[DFT (r2SCAN)] NbNiRuIr in Pmmm, no. 47: absorption of a small sphere in water (400 to 700 nm) = 6.7 μm²/μm³, absorption of a small sphere in water (700 to 1350 nm) = 2.8 μm²/μm³
[DFT (r2SCAN)] YPtAl3 in P21/m, no. 11: absorption of a small sphere in water (400 to 700 nm) = 16 μm²/μm³, absorption of a small sphere in water (700 to 1350 nm) = 5.7 μm²/μm³
[DFT (r2SCAN)] Ti7Al6 in R-3m, no. 166: absorption of a small sphere in water (400 to 700 nm) = 17 μm²/μm³, absorption of a small sphere in water (700 to 1350 nm) = 4.0 μm²/μm³
[r²SCAN+rVV10] antiperovskite Sr3PbO in Pm-3m: absorption of a small sphere in water (400 to 700 nm) = 12 μm²/μm³, absorption of a small sphere in water (700 to 1350 nm) = 4.6 μm²/μm³
[DFT (r2SCAN)] BaMgCuGe2 in I-4m2: absorption of a small sphere in water (400 to 700 nm) = 15 μm²/μm³, absorption of a small sphere in water (700 to 1350 nm) = 8.1 μm²/μm³
[DFT (r2SCAN)] Li3Pd4Ga2 in P-3m1, no. 164: absorption of a small sphere in water (400 to 700 nm) = 28 μm²/μm³, absorption of a small sphere in water (700 to 1350 nm) = 3.9 μm²/μm³
[DFT (r2SCAN)] Ba3Ca2Mg2Au4 in P-3m1, no. 164: absorption of a small sphere in water (400 to 700 nm) = 56 μm²/μm³, absorption of a small sphere in water (700 to 1350 nm) = 5.3 μm²/μm³
[DFT (r2SCAN)] Sc2SnC in R-3m, no. 166: absorption of a small sphere in water (400 to 700 nm) = 16 μm²/μm³, absorption of a small sphere in water (700 to 1350 nm) = 5.1 μm²/μm³